First-principles data

r²SCAN predicts that La5YAu4Zn2 (I4mm) has a conventional cell volume of 625.6 Å³, a number of atoms in the cell of 24 and a volume per atom of 26.07 Å³. rVV10 predicts that HfZrVS6 (R3) has a unit-cell volume (hexagonal axes) of 573.1 Å³ and a number of formula units Z of 3. PBEsol predicts that Pb2CGe (R3m) has a unit-cell volume (hexagonal axes) of 297.1 Å³ and a number of atoms in the cell of 12. r²SCAN gives CaO (Pm-3m) a volume of the conventional unit cell (2 atoms) of 24.46 Å³. HSE06+D3(BJ) gives Sb4Se3 (R-3m) a cell volume V (hexagonal axes) of 552.1 Å³, a number of atoms in the cell of 21 and a volume per atom of 26.29 Å³. r²SCAN predicts that Li5Rh2AlSi2 (R3m) has a volume of the unit cell (hexagonal axes) of 396.0 Å³, a number of atoms in the cell of 30 and a volume per atom of 13.20 Å³. r²SCAN gives Y2MgHf6O16 (R-3) a cell volume (hexagonal axes) of 899.2 Å³ and a number of atoms in the cell of 75. r²SCAN predicts that Zr5Al11 (P4mm) has a unit cell volume (Z = 1) of 283.8 Å³. r²SCAN predicts that Na3Ba2CaP2Bi (Amm2) has a cell volume V of 520.9 Å³ and a number of atoms in the cell of 18. MACE-MPA-0 (machine-learned potential) gives LaZrNO2 (Pmma) a unit-cell volume (Z = 2) of 146.7 Å³. r2SCAN+rVV10 predicts that C14H14B2N2O12Pt (P-1) has a unit cell volume (45 atoms) of 425.2 Å³. r2SCAN+U gives Ba2UTiO6 (I4/mmm) a volume of the conventional unit cell of 299.8 Å³, a number of formula units Z of 2 and a volume per atom of 14.99 Å³. r2SCAN+rVV10+SOC gives Mg4Pt2PdIn (R-3m) a unit cell volume (hexagonal axes) of 397.5 Å³ and a number of atoms in the cell of 24. PBEsol gives Y2CoPdC (P4/mmm) a unit cell volume of 85.73 Å³ and a number of formula units Z of 1. HSE06 predicts that α-Na3SbS4 has a cell volume V (16 atoms) of 378.6 Å³. HSE06 gives AgCuAl2S4 (I-42m) a unit cell volume (Z = 2) of 319.0 Å³.